LaCoH$_6$ (#166), (0001) biaxial strain, ε = -1.5%; HSE06+BSE (remark: doubtful); E$_B$ of the lowest-lying direct exciton: 0.632 eV